Calculated properties

Sc₄S₄TeSe in No. 44 was studied in PBEsol, where its unit cell volume equals 583.9 Å³, its number of formula units Z equals 2 and its volume per atom equals 29.19 Å³.
Within r2SCAN, RbCdInCl₆ in No. 149 is found to have a unit cell volume (9 atoms) of 285.1 Å³.